Calculations on MnO6SbSr2 [No. 87] with r2SCAN+U yield a mean atomic volume of 12.5 Å3/atom.